Simulation summary

formula	space group	system	functional	result
Ca5Al2Si2N8	#60	at 600 K	r²SCAN	median mean free path of heat-carrying phonons 14 nm; median heat-carrier speed 4.4 km/s; κ-weighted median phonon relaxation time 3.1 ps
Ti2Zn5Ge	#55	H_{i}	r²SCAN	ΔM_tot of the cell on adding one H atom 0.00 μ_B